crystal	symmetry	functional	monolayer strain on release from the crystal [%]	bulk interlayer spacing [Å]	minimum interlayer atom–atom distance [Å]
LuOBr	P4/nmm, No. 129	r²SCAN+rVV10	-0.2	8.30	3.87
HfPSe	P4/nmm, No. 129	r²SCAN+rVV10	-0.4	9.17	3.81
SnS	P63mc, No. 186	r²SCAN+rVV10	-2.7	4.35	3.63